Computed values

Compound; Symmetry; Method; Occupation n_2p per B atom; E_F-referenced center of mass of the occupied B 2p partial DOS [eV]
Ti2Ta2NbB6; Cmmm; DFT-r2SCAN; 2.5; -4.57